crystal & symmetry & method & result \\
\hline
Cd1 Te6 Zn5 & R3m, No. 160 & r²SCAN+rVV10 & cell volume V (hexagonal axes, Z = 3) 1049 Å³ \\
Al5 N6 Sc1 & C2/m, No. 12 & PBEsol & cell volume V 211.8 Å³; number of formula units Z 2; volume per atom 8.825 Å³ \\
Ne & Im-3m, No. 229 & SevenNet-0+D3(BJ) (machine-learned potential) & cell volume V 41.48 Å³; number of atoms in the cell 2 \\
Ca3 P6 W2 & I4/mmm, No. 139 & PET-OMat-S (machine-learned potential) & cell volume V 496.0 Å³; number of atoms in the cell 22 \\
Al1 Cu10 Pt1 & P-62m, No. 189 & r²SCAN & cell volume V (Z = 1) 144.9 Å³ \\
Cd1 Cu2 Ga2 S6 Zn1 & P1, No. 1 & r²SCAN & cell volume V 237.5 Å³; number of formula units Z 1 \\
B1 In2 P3 & I-4m2, No. 119 & rev-vdW-DF2 & cell volume V (12 atoms) 249.5 Å³; volume per atom 20.79 Å³ \\
Pd4 S5 Se3 & P3m1, No. 156 & rVV10 & cell volume V (12 atoms) 231.2 Å³ \\
Bi2 Ga3 In2 P3 & R3m, No. 160 & r²SCAN & cell volume V (hexagonal axes) 806.8 Å³; number of formula units Z 3 \\
Heusler ScAu2In & - & r²SCAN & cell volume V (Z = 4) 305.9 Å³; volume per atom 19.12 Å³ \\
Al6 Ge1 Si1 & P-6m2, No. 187 & PBE+D3(BJ) & cell volume V 127.3 Å³; number of formula units Z 1; volume per atom 15.91 Å³ \\
cubic PbZrO3 & Pm-3m, No. 221 & PBE & cell volume V (5 atoms) 73.35 Å³; volume per atom 14.67 Å³ \\